Calculated properties

PBE run on In4SiGe3O14 [R-3m, rhombohedral] finished: ΔEf = -1.70 eV/atom
r2SCAN run on In2ZnP2O7 [P-42_1m, tetragonal] finished: magnetic moment per atom = 0.00 μB per atom